Simulation summary

## BeGeAsP (021) (space group Cc, No. 9)
r2SCAN results
remark: may be polar
γ<sub>surf</sub>: 1.14 J m⁻²